First-principles data

Crystal; Symmetry; System; Method; Thin-film refractive index (n) at λ = 200 nm; k_film(200 nm)
BiInS2; P63/mcm; gap: HSE06, wavelength: 200, period: 104, width: 31, height: 155; r2SCAN+rVV10, with independent particles; 1.96; 1.65